{"formula": "CuZn2SnSe4", "sg": "I-42m", "xc": "r²SCAN+rVV10", "worst-axis ρ0λ [×10⁻¹⁶ Ω m²]": 127}
{"formula": "orthorhombic Ca2Si", "sg": "Pnma", "xc": "r²SCAN+SOC", "remark": "The undoped crystal's own electrons and holes change the coefficient by 10 μV/K or more up to 10¹⁸ per cm³ at 600 K and up to 10¹⁹ at 900 K, and the second set's often at heavier doping and lower temperature too. Those values, of which some even have their sign reversed, hang on the gap, and on giving electrons and holes the same relaxation time. r2SCAN usually makes a gap too narrow. HSE06 gives these bands a gap of 0.71 eV", "Seebeck coefficient α at room temperature without doping [μV/K]": -272, "Seebeck coefficient α at 600 K without doping [μV/K]": -186, "Seebeck coefficient α at 900 K without doping [μV/K]": -176}
{"formula": "Al3 Cs1 F12 K2", "sg": "R-3m", "xc": "r²SCAN", "magnitude of e²qQ/h at the K site [MHz]": 3.49, "maximum potassium nuclear quadrupole resonance (NQR) frequency [MHz]": 1.75, "principal EFG component Vzz at the Al site [×10²¹ V/m²]": -3.34, "Al-site field-gradient asymmetry parameter": 0.08, "magnitude of e²qQ/h at the Al site [MHz]": 11.8, "maximum aluminum nuclear quadrupole resonance (NQR) frequency [MHz]": 3.55}
{"formula": "SrCd2ZnF8", "sg": "P-1", "xc": "r²SCAN shifted to the HSE06 gap", "static refractive index n(0)": 1.54, "clamped-ion dielectric permittivity ε(∞)": 2.38, "RI at 589 nm": 1.55, "optical anisotropy Δn in the long-wavelength limit": 0.007, "Δn at 589 nm": 0.007, "Vd": 75}
{"formula": "La2 Sn1 Zn1", "sg": "P2_1/m", "xc": "r²SCAN", "La 5d projected DOS at the Fermi level (states/eV per La atom)": 0.91, "La 4f projected DOS at the Fermi level (states/eV per La atom)": 0.071, "Zn 3d projected DOS at the Fermi level (states/eV per Zn atom)": 0.009, "Sn 5s projected DOS at the Fermi level (states/eV per Sn atom)": 0.013, "Sn 5p projected DOS at the Fermi level (states/eV per Sn atom)": 0.24}
{"formula": "Cl1 Cs1 Li2 Te1", "sg": "I4mm", "xc": "r²SCAN+rVV10", "magnitude of e²qQ/h at the Li site [MHz]": 0.141, "maximum lithium nuclear quadrupole resonance (NQR) frequency [MHz]": 0.070, "principal EFG component Vzz at the Te site [×10²¹ V/m²]": 5.95, "Te-site field-gradient asymmetry parameter": 0.00, "principal EFG component Vzz at the Cl site [×10²¹ V/m²]": -3.24, "Cl-site field-gradient asymmetry parameter": 0.00}
{"formula": "Pt4AgB", "sg": "C2/c", "xc": "r²SCAN", "D(EF) [per eV per atom]": 0.36}
{"formula": "B1 Fe1 Na3 O7 P1", "sg": "P2_1/m", "xc": "r²SCAN+U", "principal EFG component Vzz at the Fe site [×10²¹ V/m²]": 4.49, "Fe-site field-gradient asymmetry parameter": 0.95, "principal EFG component Vzz at the B site [×10²¹ V/m²]": 2.60, "B-site field-gradient asymmetry parameter": 0.34, "magnitude of e²qQ/h at the B site [MHz]": 2.55, "maximum boron nuclear quadrupole resonance (NQR) frequency [MHz]": 1.30}
{"formula": "CsRbGeBr4", "sg": "I4mm", "xc": "r²SCAN", "cell volume per atom [Å³ per atom]": 38}
{"formula": "Al1 H1 O4 Sr3", "sg": "I4/mcm", "xc": "r²SCAN", "bulk/shear modulus ratio": 1.54, "longitudinal speed of sound [km/s]": 6.11, "transverse wave speed cT [km/s]": 3.60, "average acoustic velocity [km/s]": 3.99, "characteristic Debye temperature Θ [K]": 492, "minimal lattice thermal conductivity (k_min) [W/m-K]": 1.3}
{"formula": "Mg1 O6 Sr2 Te1", "sg": "C2/m", "xc": "GW (G0W0 from r²SCAN)", "computed VBM–CBM gap [eV]": 5.6}
{"formula": "6H-SiC(0001) covered by AuAl2", "xc": "r²SCAN", "γ_int [J/m²]": 1.93}
{"formula": "Cu2 Ge1 Ni1 Te4", "sg": "I-42m", "xc": "r²SCAN+rVV10", "modulus of the Ni atomic spin moment with SO coupling [μ_B]": 0.62}
{"formula": "Bi1 Gd1 I2 O2", "sg": "P4mm", "xc": "r²SCAN+rVV10", "modulus of the Gd atomic spin moment with SO coupling [μ_B]": 6.83}
{"formula": "half-Heusler MgNiSb", "xc": "r²SCAN", "enthalpy of formation [eV atom⁻¹]": -0.4}
{"formula": "Dion–Jacobson RbSr2Nb3O10", "xc": "r²SCAN", "vibrational frequency with the highest IR intensity [cm-1]": 180, "integrated IR intensity (strongest peak) [km/mol]": 7155, "total integrated IR intensity [km/mol]": 23690, "frequency of the highest polar LO mode [cm-1]": 939}
{"formula": "C1 N1 Ru1 Ti1", "sg": "Amm2", "xc": "PBEsol", "minimum optical phonon frequency ω_min at the Γ point (imaginary modes negative) [cm-1]": 113.3}
{"formula": "Au2 Mg1 Sr2 Zn1", "sg": "Ibam", "xc": "r²SCAN", "daylight transmittance of a 10 nm film [%]": 31, "hyperbolic bandwidth [eV]": 0.00, "interband ε2 averaged over 800–2500 nm": 23}
{"formula": "AlB2-type TaB2", "sg": "P6/mmm", "case": "dilute O(B) defect", "xc": "r²SCAN", "remark": "with a chemical potential of -0.46 eV for the replaced atom", "solution enthalpy referenced to the pure solute element [eV]": 1.93}
{"formula": "P2 S6 Zn2", "sg": "C2/m", "case": "N(S) defect, site 8j at 0.25 0.33 0.25, in the growth that favours it most", "xc": "r²SCAN+rVV10 with HSE06 band edges", "remark": "further charges may be stable", "defect formation energy with EF halfway between the VBM and CBM [eV]": 1.74}
{"formula": "Al1 Rh1", "sg": "C2/m", "xc": "SG4", "density of states N(E) averaged over approximately EF ± 0.2 eV [states/eV per atom]": 0.529}
{"formula": "N3 P1 Ti1", "sg": "Amm2", "case": "at 300 K", "xc": "r²SCAN", "frequency at 50% cumulative lattice thermal conductivity for 100 nm grains [cm-1]": 175, "frequency at 90% cumulative lattice thermal conductivity for 100 nm grains [cm-1]": 434}
{"formula": "Hg1 Mg5 S4 Se2", "sg": "P3m1", "xc": "LAK", "hole effective mass mh* harmonically averaged over directions [mₑ]": 0.551, "median photon energy hν for optical transitions [eV]": 7.170}
{"formula": "Cu4 Ti2 Zn3", "sg": "P-3m1", "xc": "r²SCAN", "imaginary part of the interband dielectric function at 3 eV": 12, "imaginary part of the interband dielectric function at 5 eV": 11}
{"formula": "Ir1 O6 Sr1 Te1", "sg": "P312", "xc": "r²SCAN", "principal EFG component Vzz at the O site [×10²¹ V/m²]": -11.8, "O-site field-gradient asymmetry parameter": 0.76, "magnitude of e²qQ/h at the O site [MHz]": 7.29, "maximum oxygen nuclear quadrupole resonance (NQR) frequency [MHz]": 2.01}
{"formula": "F6 Np1 Sr1", "sg": "Fm-3m", "xc": "r²SCAN", "computed VBM–CBM gap [eV]": 2.1}
{"formula": "Re4 Si2 Y1", "sg": "P4_2/mnm", "xc": "r²SCAN", "cell volume per atom [Å³ per atom]": 16}
{"formula": "Y2AuGa", "sg": "P4/mmm", "xc": "r²SCAN", "unscreened Drude ħω_p [eV]": 4.42, "energy of the lowest-lying plasmon [eV]": 12.61, "−ε1/ε2 at 633 nm": 0.27, "fraction of incident sunlight absorbed by an opaque specimen [%]": 42, "daylight transmittance of a 10 nm film [%]": 26, "hyperbolic bandwidth [eV]": 0.00}
{"formula": "BaHN", "sg": "I4mm", "xc": "optB88-vdW", "computed VBM–CBM gap [eV]": 1.5}
{"formula": "Pt2 Sr1 Zn2", "sg": "I4/mmm", "xc": "r²SCAN", "imaginary part of the interband dielectric function at 0.5 eV": 35, "imaginary part of the interband dielectric function at 0.75 eV": 33, "imaginary part of the interband dielectric function at 1 eV": 38, "imaginary part of the interband dielectric function at 1.25 eV": 36, "imaginary part of the interband dielectric function at 1.5 eV": 24, "imaginary part of the interband dielectric function at 2 eV": 18}
{"formula": "Pna21 BiInO3(010) on P21/c As2Se3(010)", "xc": "r²SCAN+rVV10", "ideal work of separation [J/m²]": 0.55, "shortest film–substrate distance [Å]": 1.76, "interfacial dipole energy [eV]": -0.38}
{"formula": "F6 Mg1 Ni2", "sg": "P-31m", "xc": "r²SCAN+U and HSE06", "frequency of the highest polar LO mode [cm-1]": 559}